r²SCAN+rVV10 gives GeWO₅ [P2₁/c, No. 14] a volume of the unit cell of 299.9 Å³ and a number of formula units Z of 4.
r²SCAN predicts that AlCdCuTe₃ [I4̄2d, No. 122] has a unit cell volume (48 atoms) of 1430 Å³.
r²SCAN predicts that lithium tetrabromoaluminate (LiAlBr₄) [I4̄, No. 82] has a conventional cell volume of 385.1 Å³ and a number of formula units Z of 2.
GGA-PBEsol predicts that FeBi₂RuO₆ [R3, No. 146] has a unit cell volume (hexagonal axes, Z = 3) of 363.3 Å³ and a volume per atom of 12.11 Å³.
r²SCAN+U predicts that MoY₃O₇ [C222₁, No. 20] has a unit cell volume of 575.5 Å³ and a number of atoms in the cell of 44.
SevenNet-0+D3(BJ) (machine-learned potential) predicts that Ba3HfTi2O9 [Pmm2] has a conventional cell volume of 205.0 Å³, a number of formula units Z of 1 and a volume per atom of 13.67 Å³.
HSE06+D3 predicts that famatinite-type Ga₃InP₄ has a conventional cell volume of 333.9 Å³ and a number of formula units Z of 2.
HSE06 gives NiPtBa₄ [C2/m, No. 12] a unit cell volume (Z = 2) of 543.1 Å³.
r²SCAN+rVV10 gives AgAuBr2 [C2/m] a cell volume V of 216.1 Å³ and a number of atoms in the cell of 8.
r²SCAN gives NbZrC₂ [P3̄m1, No. 164] a unit-cell volume (12 atoms) of 145.3 Å³ and a volume per atom of 12.11 Å³.
r²SCAN predicts that Hf₆C₂O [P3̄1m, No. 162] has a unit cell volume of 142.4 Å³ and a number of formula units Z of 1.
HSE06 predicts that AgPt [P6̄m2, No. 187] has a cell volume (Z = 1) of 32.19 Å³.
GGA-PBE predicts that Cs4Sb3P3 [Cm] has a unit-cell volume of 915.0 Å³ and a number of formula units Z of 2.
r²SCAN gives LuPdZn2 [Fm-3m] a cell volume of 263.7 Å³ and a number of atoms in the cell of 16.
r²SCAN predicts that Sn₂ZnY [P4/nmm, No. 129] has a unit cell volume (Z = 2) of 185.9 Å³.
PET-OMAD-S (machine-learned potential) gives ZnAlGaSe3Te [P1] a cell volume V (7 atoms) of 175.9 Å³ and a volume per atom of 25.13 Å³.
GGA-PBE gives Co₉Rh₃Ta₄ [P6̄m2, No. 187] a volume of the conventional unit cell (16 atoms) of 204.5 Å³.
r²SCAN gives TcSiP [C2/m] a unit cell volume of 168.5 Å³ and a number of formula units Z of 4.
r²SCAN gives Cd2AlTaO6 [R-3] a unit cell volume (hexagonal axes, Z = 3) of 329.1 Å³.
r²SCAN gives Al₆Ca₂Na [I4₁/amd, No. 141] a volume of the unit cell of 755.3 Å³ and a number of atoms in the cell of 36.
r²SCAN gives PbRhTe [P21/c] a volume of the unit cell of 286.2 Å³ and a number of formula units Z of 4.
r²SCAN+rVV10 gives Li2ZnSb [Fm-3m] a unit cell volume of 274.7 Å³ and a number of atoms in the cell of 16.
GGA-PBEsol gives GaHf₂C [R3m, No. 160] a volume of the unit cell (hexagonal axes) of 191.4 Å³ and a number of atoms in the cell of 12.
GFN1-xTB (tight binding) gives In4PAs3 [Pmm2] a unit cell volume of 221.3 Å³ and a number of atoms in the cell of 8.
r²SCAN gives GdPt2Cd5 [Immm] a unit cell volume (Z = 2) of 341.9 Å³.
r²SCAN gives trinickel aluminide (Ni₃Al) [Fm3̄m, No. 225] a volume of the unit cell (16 atoms) of 176.0 Å³ and a volume per atom of 11.00 Å³.
LDA predicts that AgMg [R3̄m, No. 166] has a volume of the unit cell (hexagonal axes) of 101.6 Å³, a number of formula units Z of 3 and a volume per atom of 16.93 Å³.
r²SCAN+U gives Mn2SeO6 [P312] a volume of the unit cell of 94.41 Å³, a number of formula units Z of 1 and a volume per atom of 10.49 Å³.
r²SCAN gives RbZrS2 [P63/mmc] a cell volume V (Z = 2) of 189.8 Å³.
PET-OMat-S (machine-learned potential) gives cobalt(II) selenide (CoSe) [P6₃/mmc, No. 194] a unit cell volume of 58.98 Å³ and a number of formula units Z of 2.
GGA-PBE predicts that Hg₄CBr₄ [I4/mmm, No. 139] has a unit cell volume (18 atoms) of 422.2 Å³.
GGA-PBEsol gives Pb₃SnTeSe₃ [Cm, No. 8] a volume of the conventional unit cell of 485.8 Å³, a number of atoms in the cell of 16 and a volume per atom of 30.36 Å³.